We ran r2SCAN+rVV10 on SnS on BiITe and found that its binding energy between the layers is 16.18 meV/Å², its interlayer distance is 3.414 Å and its interface dipole (ID) is -0.012 eV.
We ran r2SCAN+rVV10 on 1L-BiBrTe/1L-MoTeSe and found that its binding energy between the layers is 14.18 meV/Å², its interlayer distance is 3.584 Å and its interface dipole (ID) is -0.049 eV.